Computed values

Crystal, Space group, Functional, Result
NaEuS₂, "R3̄m, #166", PET-OMat-S (machine-learned potential), "volume of the conventional unit cell (hexagonal axes, Z = 3) 290.0 Å³"
HgSnGePAs, "Pm, #6", SOGGA, volume of the conventional unit cell 116.8 Å³; number of atoms in the cell 5
Zn₈Se₇S, "F4̄3m, #216", r2SCAN meta-GGA, volume of the conventional unit cell 1429 Å³; number of formula units Z 4
Zn₃CuSn₃SiP₈, "C2, #5", r2SCAN meta-GGA, unit-cell volume 679.1 Å³; number of atoms in the cell 32
Cd2Sn2BiAs3, C2, r2SCAN+rVV10, conventional cell volume 480.5 Å³; number of atoms in the cell 16; volume per atom 30.03 Å³
Ti₄CN₃, "P3̄m1, #164", r2SCAN meta-GGA, volume of the conventional unit cell 77.33 Å³; number of atoms in the cell 8
MoCoSi, F-43m, DFT (PBEsol), unit-cell volume 165.5 Å³; number of atoms in the cell 12
Cs₂LiGaF₆, "R3m, #160", r2SCAN meta-GGA, unit cell volume (hexagonal axes) 479.1 Å³; number of atoms in the cell 30
Y3SnB, Pm-3m, DFT (PBEsol), volume of the unit cell 121.9 Å³; number of formula units Z 1; volume per atom 24.37 Å³
Be4Ge3O10, Pmn21, r2SCAN meta-GGA, volume of the unit cell (Z = 2) 277.4 Å³
HgZn₃STe₃, "P3m1, #156", r2SCAN meta-GGA, volume of the unit cell 222.9 Å³; number of atoms in the cell 8
Sc₅Ni₂Sn, "I4/mcm, #140", r2SCAN meta-GGA, cell volume 642.6 Å³; number of formula units Z 4; volume per atom 20.08 Å³
Hf₂CuIn, "P4/mmm, #123", DFT (PBEsol), cell volume (4 atoms) 73.88 Å³
Sc₄S₃O₃, "C2, #5", PET-OMat-S (machine-learned potential), unit cell volume (Z = 2) 348.5 Å³; volume per atom 17.42 Å³
CrTiBr₆, "P3̄1c, #163", r2SCAN+U+rVV10, unit-cell volume 445.0 Å³; number of atoms in the cell 16
Al₄N₂PAs, "P4̄2m, #111", DFT-LDA, unit cell volume (8 atoms) 118.4 Å³
NaYCu₂O₄, "P2₁/m, #11", r2SCAN+rVV10, cell volume 195.0 Å³; number of atoms in the cell 16; volume per atom 12.19 Å³
LaRh, P21/m, MACE-MPA-0 (machine-learned potential), cell volume 96.14 Å³; number of atoms in the cell 4
Mo4SeTe7, P3m1, rev-vdW-DF2, volume of the unit cell 296.4 Å³; number of atoms in the cell 12
LaPd₂, "Fd3̄m, #227", TPSS, unit cell volume 476.4 Å³; number of formula units Z 8
Sr3Ge2O7, I4/mmm, r2SCAN meta-GGA, volume of the unit cell (24 atoms) 291.4 Å³
SiGe, "P3̄m1, #164", PET-OMAD-S (machine-learned potential), unit-cell volume 85.01 Å³; number of atoms in the cell 4; volume per atom 21.25 Å³
Ir₂ZnSi, "P4/mmm, #123", r2SCAN+SOC, volume of the conventional unit cell 53.36 Å³; number of atoms in the cell 4
Mn₂FePt₉, "P3̄m1, #164", PET-OMat-S (machine-learned potential), conventional cell volume 180.6 Å³; number of atoms in the cell 12
MgCdSeTe, "R3m, #160", HSE06 hybrid DFT, cell volume (hexagonal axes) 369.9 Å³; number of formula units Z 3
RaPtBr₂Cl₄, "C2, #5", PET-MAD-S 1.6 (machine-learned potential), unit cell volume 467.6 Å³; number of atoms in the cell 16
white tin (elemental tin), -, optB86b-vdW, conventional cell volume 110.8 Å³; number of atoms in the cell 4
Mg₂CdHgTe₄, "Cm, #8", PET-OMat-S (machine-learned potential), unit cell volume 568.3 Å³; number of formula units Z 2
BaAg₂SnS₄, "I222, #23", revPBE, cell volume 439.5 Å³; number of atoms in the cell 16
Bi₄Se₅Te, "C2/m, #12", PBE+D3(BJ), unit-cell volume 579.7 Å³; number of formula units Z 2
lanthanum lutetium oxide, "P6₃/mmc, #194", DFT (PBEsol), unit cell volume (Z = 2) 158.0 Å³
Ga₂InPAs₂, "P3m1, #156", GFN1-xTB (tight binding), cell volume V 290.0 Å³; number of atoms in the cell 12; volume per atom 24.17 Å³